DFT results

With r2SCAN+U, we obtain for monoclinic Ca₃Ti₂Si₄O₁₄ [No. 15] a hole mass (along c) of 2.2 m_e.
Calculations on BaLa2ZnS5 [I4/mcm] with r2SCAN yield a hole mass (in the ab plane) of 0.87 m_e and a hole mass (along c) of 0.80 m_e.